Simulation summary

Compound & Symmetry & Functional & E$_{hull}$ [meV/atom] & Crystal binding energy relative to isolated atoms [eV per atom] & Density [g cm⁻³] \\
\hline
Rb$_{5}$AsSe$_{4}$Cl$_{2}$ & Amm2 & r2SCAN+rVV10 & 71 & 3.07 & 3.35 \\